First-principles data

Task: estimate the r2SCAN meta-GGA result for In2ZnTe2Se2 (Fmm2).
Answer: unit cell volume 869.6 Å³ and number of atoms in the cell 28

Task: estimate the r2SCAN+D4 result for C2H6SBr2 (P2_1/m).
Answer: unit cell volume (22 atoms) 310.9 Å³

Task: estimate the DFT (PBEsol) result for BiIrZr6Sb (P-6).
Answer: unit cell volume 194.4 Å³, number of atoms in the cell 9 and volume per atom 21.59 Å³

Q: What does r2SCAN meta-GGA give for LiCuGa2S4 (I-4)?
A: The unit cell volume is 306.4 Å³, the number of formula units Z is 2 and the volume per atom is 19.15 Å³.

Q: What does r2SCAN meta-GGA give for Cu2HgTiSe2Te2 (Fmm2)?
A: The unit cell volume (Z = 4) is 833.2 Å³.

Task: estimate the r2SCAN meta-GGA result for In2SrBa3 (Pmc2_1).
Answer: unit cell volume 519.5 Å³ and number of formula units Z 2

Task: estimate the r2SCAN meta-GGA result for Pt3La2Si (Pmm2).
Answer: unit cell volume (Z = 1) 134.4 Å³

Task: estimate the DFT (PBE) result for WSnO5 (Pmc2_1).
Answer: unit cell volume 232.4 Å³ and number of formula units Z 2